Simulation summary

## Zr₃Te₂ (space group I4/mmm)
vdW-DF3-opt2 results
unit cell volume: 249.4 Å³
number of formula units Z: 2
volume per atom: 24.94 Å³

## MgTiZn (space group P4/nmm)
MACE-MPA-0 (machine-learned potential) results
remark: doubtful: it relaxed to a cell whose proportions differ from the given one's by over 8%
unit cell volume: 105.5 Å³
number of formula units Z: 2

## CdZnS₂ (space group P4̄m2)
r²SCAN results
volume of the conventional unit cell: 89.16 Å³
number of formula units Z: 1
volume per atom: 22.29 Å³

## SnSSe (space group P3̄m1)
PBE+D3(BJ) results
unit cell volume (6 atoms): 138.0 Å³

## BaSrSn₆ (space group R3̄m)
r²SCAN results
conventional cell volume (hexagonal axes): 1477 Å³
number of formula units Z: 6

## Cu₂InBS₄ (space group I4̄2m)
r²SCAN results
volume of the unit cell (16 atoms): 276.5 Å³

## Hg₅As₂ (space group I2₁3)
HSE06+D3 results
cell volume: 832.2 Å³
number of formula units Z: 4

## La₂Zr₂As₂O₃ (space group I4/mmm)
r²SCAN results
unit cell volume: 350.5 Å³
number of formula units Z: 2

## ordered Rb₀.₅K₀.₅Cl (space group Fm3̄m)
LDA results
conventional cell volume: 410.7 Å³
number of atoms in the cell: 16
volume per atom: 25.67 Å³

## SrAg₂Bi₂ (space group P4/nmm)
r²SCAN results
volume of the unit cell (Z = 2): 284.1 Å³

## half-Heusler MgNiBi
optB86b-vdW results
unit cell volume (12 atoms): 240.9 Å³

## Mn₇S₂Cl₁₀ (space group P3̄m1)
r2SCAN+U+rVV10 results
cell volume V: 412.5 Å³
number of formula units Z: 1

## Mn₁₅Ni₁₆Zn (space group Fm3̄m)
r²SCAN results
unit cell volume (128 atoms): 1585 Å³

## GdMo₅O₈ (space group P2₁/c)
r2SCAN+U results
cell volume (Z = 4): 710.6 Å³
volume per atom: 12.69 Å³

## In₈Se₅S₃ (space group Cm)
MACE-MPA-0+D3(BJ) (machine-learned potential) results
volume of the unit cell: 932.9 Å³
number of formula units Z: 2
volume per atom: 29.15 Å³

## C₁₃H₁₇NO₃SSe₂ (space group P1̄)
r2SCAN+rVV10 results
unit cell volume: 722.2 Å³
number of atoms in the cell: 74

## V₃BeN (space group Cmcm)
r²SCAN results
unit-cell volume (20 atoms): 208.6 Å³

## HfNiP (space group P-6m2)
LDA results
cell volume V: 40.89 Å³
number of atoms in the cell: 3

## Cd₄AlPTe₄ (space group P4̄2₁m)
r2SCAN+rVV10 results
unit-cell volume (80 atoms): 2527 Å³

## TaCo2Ag (space group P4/mmm)
PET-OMat-S (machine-learned potential) results
cell volume V (Z = 1): 54.63 Å³

## Fe₅O₇ (space group Cm)
r2SCAN+U results
cell volume V (Z = 2): 234.7 Å³

## PbGeAs2 (space group I-42d)
LDA results
cell volume V: 392.6 Å³
number of formula units Z: 4

## ordered HfTe₀.₅Se₀.₅ (space group Pc)
LDA results
unit cell volume (8 atoms): 165.2 Å³

## K₂Mn(SO₄)₂·2H₂O (space group P1̄)
r²SCAN results
unit cell volume: 448.4 Å³
number of atoms in the cell: 38

## AgSnSb (space group F4̄3m)
HISS results
volume of the conventional unit cell (12 atoms): 315.2 Å³

## Sr₄YPt₄ (space group C2/m)
GGA-PBEsol results
cell volume V: 478.5 Å³
number of formula units Z: 2
volume per atom: 26.58 Å³

## Ti₃Cu (space group I4/mmm)
r²SCAN results
volume of the conventional unit cell: 124.0 Å³
number of formula units Z: 2
volume per atom: 15.50 Å³

## NiCoOF₃ (space group Pmn2₁)
r2SCAN+U results
unit cell volume: 129.2 Å³
number of formula units Z: 2

## VMn2Sn (space group P4/mmm)
SevenNet-0 (machine-learned potential) results
unit-cell volume (4 atoms): 57.18 Å³

## Sn3ZnO4 (space group Amm2)
MACE-MPA-0+D3(BJ) (machine-learned potential) results
unit cell volume: 287.7 Å³
number of formula units Z: 2

## CaNiGa4 (space group Pmma)
PET-OMat-S (machine-learned potential) results
unit cell volume (Z = 2): 215.1 Å³

## RbBaInP₂ (space group P4̄m2)
PET-MAD-S 1.6 (machine-learned potential) results
cell volume V (5 atoms): 204.7 Å³